Calculated properties

| Compound | Symmetry | Method | Result |
|---|---|---|---|
| monoclinic Pd$_2$RhSb$_4$ | C2/m, no. 12 | r²SCAN | single-crystal elastic constant C46 19.8 GPa |
| hexagonal Sn$_2$CuSc$_6$ | P$\bar{6}$2m, no. 189 | r²SCAN | single-crystal elastic constant C11 136 GPa; single-crystal elastic constant C12 35.4 GPa; single-crystal elastic constant C13 66.0 GPa; single-crystal elastic constant C33 72.7 GPa; single-crystal elastic constant C44 54.4 GPa |
| hexagonal CuYSi | P$\bar{6}$m2, no. 187 | r²SCAN | single-crystal elastic constant C11 202 GPa; single-crystal elastic constant C12 77.3 GPa; single-crystal elastic constant C13 63.0 GPa; single-crystal elastic constant C33 136 GPa; single-crystal elastic constant C44 60.6 GPa |
| monoclinic Sc$_4$As$_2$TeSe | P2/m, no. 10 | r²SCAN | single-crystal elastic constant C44 64.8 GPa; single-crystal elastic constant C55 65.0 GPa; single-crystal elastic constant C66 55.1 GPa; single-crystal elastic constant C15 -17.6 GPa; single-crystal elastic constant C25 17.1 GPa; single-crystal elastic constant C35 1.0 GPa |
| Sr2Pt4AlSi3 | P-4m2 | r²SCAN | single-crystal elastic constant C11 177 GPa; single-crystal elastic constant C12 71.4 GPa; single-crystal elastic constant C13 112 GPa; single-crystal elastic constant C33 170 GPa; single-crystal elastic constant C44 61.5 GPa; single-crystal elastic constant C66 14.9 GPa |
| TiMnRhAl | I-4m2 | r²SCAN | single-crystal elastic constant C11 277 GPa; single-crystal elastic constant C12 44.7 GPa; single-crystal elastic constant C13 115 GPa; single-crystal elastic constant C33 212 GPa; single-crystal elastic constant C44 103 GPa; single-crystal elastic constant C66 18.0 GPa |
| cubic AgCu$_7$ | Fm$\bar{3}$m, no. 225 | r²SCAN | single-crystal elastic constant C11 178 GPa; single-crystal elastic constant C12 139 GPa; single-crystal elastic constant C44 77.5 GPa |
| triclinic AlSrSi$_5$O$_2$N$_7$ | P1, no. 1 | r²SCAN | single-crystal elastic constant C44 48.0 GPa; single-crystal elastic constant C55 84.5 GPa; single-crystal elastic constant C66 84.9 GPa; single-crystal elastic constant C14 39.7 GPa; single-crystal elastic constant C15 -11.4 GPa; single-crystal elastic constant C16 6.0 GPa |